Calculated properties

formula  symmetry  method  result
ReNiBa₂O₆  No. 225  r²SCAN+U  energy above hull 29 meV/atom; states at Fermi level 0.49 per eV per atom; unenhanced Sommerfeld coefficient 11.5 mJ/(mol K²); density 7.81 g/cm³; formation energy with spin-orbit coupling -2.402 eV/atom
CuPd₅Ge  No. 15  r2SCAN meta-GGA  energy above hull 33 meV/atom; cohesive energy 4.30 eV/atom; states at Fermi level 0.37 per eV per atom; unenhanced Sommerfeld coefficient 6.16 mJ/(mol K²); density 10.73 g/cm³